DFT results

beta-Ag2Te (P21/c) was studied in PET-OMAD-S (machine-learned potential), where its conventional cell volume equals 262.7 Å³ and its number of atoms in the cell equals 12.

Within r2SCAN meta-GGA, TiGaSn intermetallic (#47) is found to have a unit-cell volume of 64.47 Å³ and a number of formula units Z of 1.